Q: What does PBE+D3(BJ) give for TaMoS2Se2 (P3m1, trigonal)?
A: The cell volume V is 115.7 Å³ and the number of formula units Z is 1.

Q: What does MACE-MPA-0 (machine-learned potential) give for Co21B6Sn2 (Fm-3m)?
A: The volume of the conventional unit cell is 1189 Å³ and the number of atoms in the cell is 116.

Task: estimate the r²SCAN result for V12RhGe3 (Pmmm).
Answer: unit cell volume 212.5 Å³ and number of formula units Z 1

Task: estimate the mBEEF result for MgYAu2Hg2 (P-3m1, trigonal).
Answer: conventional cell volume 126.6 Å³ and number of formula units Z 1

Q: What does r2SCAN+rVV10 give for Ra2AtBrF2 (P4mm)?
A: The cell volume V is 181.0 Å³ and the number of formula units Z is 1.

Task: estimate the PBEsol result for NbIr (P2/m, monoclinic).
Answer: conventional cell volume 93.54 Å³ and number of atoms in the cell 6

Q: What does MACE-MPA-0 (machine-learned potential) give for ZnCd3O4 (P-43m)?
A: The conventional cell volume (8 atoms) is 125.6 Å³.

Task: estimate the r²SCAN result for Ba2(NO3)(OH)3 (P-62m, hexagonal).
Answer: volume of the unit cell 158.9 Å³ and number of formula units Z 1

Task: estimate the r²SCAN result for Ti4TaIn (C2/m, monoclinic).
Answer: volume of the conventional unit cell 215.2 Å³ and number of atoms in the cell 12

Q: What does HSE06 give for ScPt2Zn3 (P6/mmm)?
A: The cell volume is 98.09 Å³ and the number of formula units Z is 1.

Task: estimate the r²SCAN result for Ga3AsN2 (Cmc21, orthorhombic).
Answer: unit cell volume 344.9 Å³ and number of atoms in the cell 24

Q: What does r²SCAN give for ThCr2Si2-type SrPd2Sb2 (I4/mmm)?
A: The unit cell volume is 237.9 Å³ and the number of formula units Z is 2.

Q: What does r²SCAN give for Lu3InO6 (R-3)?
A: The unit cell volume (hexagonal axes, 60 atoms) is 824.4 Å³.

Q: What does PBEsol give for InGa3As2P2 (Amm2)?
A: The unit cell volume is 362.4 Å³ and the number of formula units Z is 2.

Task: estimate the EAM (force field) result for Ti7Co6 (R-3m, rhombohedral) (remark: doubtful: it relaxed to a cell whose proportions differ from the given one's by over 8%).
Answer: unit cell volume (hexagonal axes) 563.2 Å³ and number of atoms in the cell 39

Task: estimate the r²SCAN result for SrCa3Zn4O8 (Pm, monoclinic).
Answer: cell volume V 199.4 Å³ and number of formula units Z 1

Task: estimate the HSE06 result for Ta2HfC2Si (I4mm, tetragonal).
Answer: unit cell volume (12 atoms) 173.4 Å³

Task: estimate the revPBE result for BaAlBO3F2 (P-62c, hexagonal).
Answer: unit-cell volume 211.8 Å³ and number of atoms in the cell 16

Q: What does r2SCAN+rVV10 give for W2TiMoS8 (P3m1)?
A: The unit-cell volume (Z = 1) is 220.2 Å³.

Q: What does PBE+D3(BJ) give for CdHgZnS3 (P3m1, trigonal)?
A: The cell volume is 284.1 Å³ and the number of formula units Z is 2.

Q: What does r²SCAN give for Y10HfN12 (I4mm)?
A: The conventional cell volume is 1347 Å³, the number of formula units Z is 4 and the volume per atom is 14.64 Å³.

Task: estimate the r2SCAN+U result for FeSnIrO6 (P-31c, trigonal).
Answer: volume of the conventional unit cell 198.7 Å³ and number of formula units Z 2

Q: What does r²SCAN give for tetragonal Mn2RhSn (I-4m2, tetragonal)?
A: The unit cell volume is 125.6 Å³, the number of atoms in the cell is 8 and the volume per atom is 15.70 Å³.

Task: estimate the MACE-MPA-0 (machine-learned potential) result for Ca2AgPt3 (R-3m, rhombohedral).
Answer: volume of the unit cell (hexagonal axes) 354.3 Å³ and number of formula units Z 3